Calculated properties

With r²SCAN shifted to the HSE06 gap, we obtain for cubic sodium tetrathiophosphate a direct-transition absorption onset at α = 10 × 10⁴ cm⁻¹ of 5.31 eV, a coefficient of direct absorption for 589 nm light of 0.00 per μm and a maximum theoretical PV efficiency for a 0.5-micrometer-thick absorber (direct absorption only) of 0.0 %. Calculations on a (100) slab of Cu5Pd7 (thickness ≈ 7 Å, indexed as {10-10} in the underlying hexagonal cell, Zn substituted for the outermost Cu) with MGGAC yield a work function Φ of 4.95 eV. Calculations on LaSi2Y [Amm2, orthorhombic] (same cell size and shape as CaLaSi2) with HSE12 yield a DOS within ~0.2 eV of E_F of 0.497 states/eV per atom and a mean magnitude of the group velocity on the Fermi surface of 4.119 10⁵ m/s. Calculations on CaF4Zn [I41/amd, tetragonal] with r2SCAN yield a frequency of the highest polar LO mode of 583 1/cm. Calculations on VWIr3 [P-1] with r2SCAN yield a vanadium electric field gradient (V_zz) of -1.24 ×10²¹ V/m², a quadrupole asymmetry parameter for vanadium of 0.24, a magnitude of C_Q(V) of 1.56 MHz, a maximum vanadium nuclear quadrupole resonance (NQR) frequency of 0.333 MHz and a tungsten electric field gradient (V_zz) of 6.95 ×10²¹ V/m². Calculations on Ba2CF2N2 [P-3m1, trigonal] with r2SCAN yield an electron Fröhlich coupling constant of 3.62, an E_b (electron polaron) of 158 meV, a m*_pol (electron) of 1.4 m_e and an average ħω_LO of 41 meV. Calculations on NbP2Se8 [P-4n2] with r²SCAN+rVV10 yield a C11 of 41.1 GPa, a C12 of 11.8 GPa, a C13 of 7.9 GPa, a C33 of 19.8 GPa, a C44 of 1.5 GPa and a C66 of 9.6 GPa. Calculations on La2Ni2Y [P4/mbm, tetragonal] with r2SCAN yield a D(E_F) of 0.95 per eV per atom. Calculations on Hg2MgTe4Zn [R3m, rhombohedral] (R3m-type order, 30% pairs of dissimilar atoms) with PET-MAD-S 1.6+D3(BJ) (machine-learned potential) yield a formation enthalpy of -0.49 eV atom⁻¹. Calculations on Bi2O2S [C2/c] with r2SCAN yield a V/N of 20.2 Å³/atom. With r2SCAN, we obtain for Ni3Sn [Pmmn] a C11 of 308 GPa, a C12 of 121 GPa, a C13 of 140 GPa, a C22 of 287 GPa, a C23 of 152 GPa and a C33 of 268 GPa. Calculations on FeNi2W [I-4m2, tetragonal] with r2SCAN yield a λ_dip (reflectance) of 670 nm and a reflectance at the dip minimum of 55 %. Calculations on Bi2S6Sr5Te2 [P-3m1, trigonal] with r²SCAN+rVV10 yield a one-dimensional r.m.s. amplitude of vibration of strontium atoms at 298 K of 0.092 Å, a one-dimensional r.m.s. amplitude of vibration of bismuth atoms at 298 K of 0.118 Å, a one-dimensional r.m.s. amplitude of vibration of tellurium atoms at 298 K of 0.108 Å and a one-dimensional r.m.s. amplitude of vibration of sulfur atoms at 298 K of 0.097 Å. Calculations on a neutral W monovacancy (V_W) in Mo3TaW2 [P4/mmm, tetragonal] (supercell size: 24 atoms) with SG4 yield a DOS within ~0.4 eV of E_F of 0.681 states/eV per atom. With r2SCAN, we obtain for Mg5Sc6Zn [Cmmm, orthorhombic] a V/N of 22.4 Å³/atom. With r2SCAN, we obtain for LaNiZn3 [Cmcm, orthorhombic] a C11 of 91.5 GPa, a C12 of 85.2 GPa, a C13 of 70.4 GPa, a C22 of 108 GPa, a C23 of 67.1 GPa and a C33 of 91.6 GPa.